orthorhombic AgInS2, In self-interstitial (In_i); r2SCAN with HSE06 band edges (remark: further charges may be stable); donor level (+/0) above E_v: 1.58 eV; donor level (+/0) below E_c: 0.02 eV
Pb3 Pt3 S1 Te5 (Cm); r2SCAN meta-GGA; V/N: 29 Å³/atom
La5 O9 Sc1 (Cm); HSE06 hybrid DFT (remark: doubtful: the cell and its end members may not have kept one structure); E_mix (ref. Sc2O3 and La2O3, both C2/m): 34.71 meV per atom
S2 Sr1 Te1 (C2/c); HSE06 with spin–orbit coupling; Seebeck coefficient at zero doping and T = 900 K: -588 μV/K